We ran r²SCAN on InFe4Zr in F-43m, #216 and found that its nearest neighbours (Fe–Fe) is 2.47 Å, its nearest neighbours (Zr–Fe) is 2.93 Å and its nearest neighbours (Fe–In) is 2.94 Å.

When Ni2LuB2 in C2/c, #15 is calculated with r²SCAN, the absorption of a small sphere in water (400 to 700 nm) is 19 μm²/μm³ and the absorption of a small sphere in water (700 to 1350 nm) is 6.0 μm²/μm³.